Calculated properties

When Ba3GeO5 (I4/mcm, tetragonal) is calculated with DFT (r2SCAN), the energy above hull is 0.0 meV/atom, the cohesive energy is 5.42 eV/atom and the density is 6.02 g/cm³. When Ba3GeO5 (tetragonal) is measured, the density is 5.79 g/cm³.
When LuHf2Ir3Co3In3 (Imm2, orthorhombic) is calculated with DFT (r2SCAN) (remark: not the ground state), the density is 13.63 g/cm³, the mean distance to the nearest neighbour is 2.750 Å, the lattice constant a is 4.541 Å, the lattice constant b is 13.61 Å, the lattice constant c is 6.425 Å and the mean distance from Lu to its 8 nearest neighbours is 2.840 Å.
We ran DFT (r2SCAN) on InSbF6 (C2/m) and found that its lowest optical phonon at the zone centre (negative if imaginary) is -29.58 cm⁻¹, its mean electronic relative permittivity is 2.593 and its long-wavelength refractive index (mean over directions) is 1.610.
When Rb2VO(P2O7) (Pnma, orthorhombic) is calculated with r2SCAN+U, the mean Bader charge (Rb) is 0.91 e, the mean Bader charge (V) is 2.15 e, the mean Bader charge (P) is 3.86 e and the mean Bader charge (O) is -1.46 e.
We ran r2SCAN with HSE06 band edges on a magnesium antisite on the hafnium site in MgHf2O5 (Cmcm, orthorhombic) (remark: further charges may be stable) and found that its transition level above valence band (0/-1) is 1.77 eV, its transition level below conduction band (0/-1) is 4.68 eV, its transition level above valence band (-1/-2) is 1.87 eV and its transition level below conduction band (-1/-2) is 4.58 eV.
When TiTaF (Cm, monoclinic) is calculated with r2SCAN+rVV10, the states at the Fermi level is 0.75 per eV per atom.
We ran r2SCAN+rVV10 on Ba2SnGeN (P2_1/m, monoclinic) and found that its electrons per atom (filled shells, Ge 4s) is 1.4, its band centre from the Fermi level (filled shells, Ge 4s) is -9.02 eV, its electrons per atom (filled shells, Ge 4p) is 2.6, its band centre from the Fermi level (filled shells, Ge 4p) is -3.21 eV, its electrons per atom (filled shells, N 2p) is 4.4 and its band centre from the Fermi level (filled shells, N 2p) is -2.90 eV.
When FeOsO4 (I41md) is calculated with r2SCAN+U, the theoretical least direct gap is 0.23 eV and the theoretical band gap with spin-orbit coupling is 0.08 eV.
When pyrochlore Hg2Mn2SF6 is calculated with r2SCAN+U, the field gradient Vzz (Mn) is 2.34 ×10²¹ V/m², the field gradient's asymmetry (Mn) is 0.01, the quadrupole coupling size (Mn) is 18.7 MHz, the highest NQR line (Mn) is 5.61 MHz, the field gradient Vzz (S) is 0.00 ×10²¹ V/m² and the field gradient Vzz (F) is 2.64 ×10²¹ V/m².
We ran DFT (r2SCAN) on TlY2PuO8 (Cmmm) and found that its sizes of spin moments (with spin-orbit coupling, Pu) is 1.08 μB.
We ran r2SCAN+U on Mn6O5F7 (P1) and found that its electron density of states mass is 5.8 m_e, its effective density of conduction states at 300 K is 3.5e+20 per cm³, its distance to the next conduction band of its spin is 0.08 eV, its hole mass is 3.6 m_e, its hole density of states mass is 3.3 m_e and its effective density of valence states at 300 K is 1.5e+20 per cm³.
When interstitial Ge in Sr2GeO4 (Fddd) (in the growth that favours it most) is calculated with r2SCAN with HSE06 band edges (remark: further charges may be stable), the formation energy with Fermi level at valence band top (charge +4) is -5.31 eV, the formation energy with Fermi level at valence band top (charge +3) is -3.11 eV, the formation energy with Fermi level at valence band top (charge +2) is -2.43 eV, the formation energy with Fermi level at valence band top (charge +1) is 1.35 eV and the formation energy with Fermi level at valence band top (charge 0) is 3.91 eV.